Calculated properties

According to PET-MAD-S 1.6 (machine-learned potential), Al1 B4 In1 N6 (Cm) has a volume of the conventional unit cell of 232.0 Å³, a number of formula units Z of 2 and a volume per atom of 9.667 Å³.